tetragonal Ga2CuIr2FeHf2 (space group P-4m2, #115); r²SCAN; iron electric field gradient (V_zz): -0.86 ×10²¹ V/m²; EFG asymmetry (Fe): 0.00
tetragonal Ni2BaSi2O7 (space group I4/mmm, #139); SevenNet-0 (machine-learned potential) (remark: not the ground state); lowest zone-center optical phonon frequency (negative if imaginary): -366.6 1/cm
Fm-3m Au(111) on P-421m BaTe3(100); r2SCAN+rVV10; shortest interatomic distance across the interface: 2.66 Å; interface dipole barrier: 0.423 eV
monoclinic SnGaBa2As (space group P2_1/m, #11), free carriers (electrons); r2SCAN + SOC (remark: The undoped crystal's own electrons and holes change the coefficient by 10 μV/K or more up to 10¹⁹ per cm³ at 300 K, up to 10²⁰ at 600 K and up to 10²⁰ at 900 K, and the second set's often at heavier doping and lower temperature too. Those values, of which some even have their sign reversed, hang on the gap, and on giving electrons and holes the same relaxation time. r2SCAN usually makes a gap too narrow. HSE06 gives these bands a gap of 0.22 eV); 300 K Seebeck coefficient when doped to 1e+19 carriers per cubic centimeter: -78 μV/K; 300 K Seebeck coefficient when doped to 1e+20 carriers per cubic centimeter: -159 μV/K; 300 K Seebeck coefficient when doped to 1e+21 carriers per cubic centimeter: -38 μV/K
tetragonal GaZn2CuTe4 (space group I-42m, #121); r2SCAN+rVV10; particle elongation (Gibbs–Wulff construction): 1.03; degree of flatness of the equilibrium particle shape: 1; surface area fraction of the dominant form on the equilibrium crystal shape: 60 %; surface energy weighted by Wulff facet area fractions: 0.49 J m-2; nanoparticle formation energy (size 5 nm): -0.313 eV per atom; Wulff crystal sphericity: 0.913
monoclinic RuEu2LiO6 (space group P2_1/c, #14); r²SCAN; E_form: -2.38 eV per atom
YCu4Zn8 (space group I4/mmm); first-order quasi-harmonic phonons in HSE06 (with r2SCAN's k-mesh correction); fraction of the positive contribution to thermal expansion canceled by modes with negative Grüneisen parameters at 300 K (HSE06): 0.00 %
amorphous scandium-oxygen (40 at.% Sc and 60 at.% O), P_Sc, site-averaged; HSE (remark: this method failed its lab check; a learned potential made the glass; only 3 of 6 sites gave a value); effective correlation energy U for charge state 0: 2.55 eV